At the r2SCAN+rVV10 level, cubic ThPb3 (space group Pm-3m) shows a unit cell volume (4 atoms) of 115.0 Å³.

At the LDA level, monoclinic BaZnCu2 (space group C2/m) shows a unit cell volume of 163.4 Å³ and a number of formula units Z of 2.

According to r2SCAN+SOC, TiNbC (space group Cm) has a conventional cell volume (18 atoms) of 243.9 Å³.

According to r2SCAN+SOC, tetragonal La12Ga3Al (space group P4/mmm) has a volume of the conventional unit cell of 484.4 Å³ and a number of formula units Z of 1.

At the r2SCAN level, orthorhombic Cs4AuBr3 (space group Cmmm) shows a unit cell volume of 781.5 Å³ and a number of atoms in the cell of 16.

At the r2SCAN level, AcRu2Ge2 (space group I4/mmm) shows a unit cell volume of 197.9 Å³ and a number of formula units Z of 2.

According to r2SCAN, orthorhombic Ba3SrIr2O8 (space group Amm2) has a cell volume V (28 atoms) of 422.1 Å³.

At the PBE level, Ni3Ru2Re2O12 (space group C2/m) shows a volume of the unit cell (38 atoms) of 400.1 Å³.

According to r2SCAN, rhombohedral Sc4ZnGaAl2 (space group R-3m) has a unit cell volume (hexagonal axes, 24 atoms) of 453.6 Å³.

According to r2SCAN, orthorhombic NaMn2CuAs2 (space group Amm2) has a cell volume V (12 atoms) of 227.3 Å³ and a volume per atom of 18.94 Å³.

At the r2SCAN level, orthorhombic Hf2Ga2Al (space group Fdd2) shows a conventional cell volume of 698.8 Å³ and a number of atoms in the cell of 40.

According to r2SCAN, Zr11Co4Cu9 (space group Cmmm) has a unit cell volume of 791.0 Å³ and a number of formula units Z of 2.

According to r2SCAN+U, NiSb2O6 (space group P42/mnm) has a conventional cell volume (Z = 2) of 201.1 Å³ and a volume per atom of 11.17 Å³.

At the PBEsol level, monoclinic Ag2GaBTe2Se2 (space group C2) shows a volume of the unit cell of 382.8 Å³ and a number of atoms in the cell of 16.

At the PET-MAD-S 1.6 (machine-learned potential) level, fluorite-type MgF2 shows a volume of the unit cell (Z = 4) of 118.9 Å³.

According to r2SCAN+rVV10, orthorhombic Cu3I2Cl (space group Pnma) has a unit cell volume (Z = 4) of 562.1 Å³ and a volume per atom of 23.42 Å³.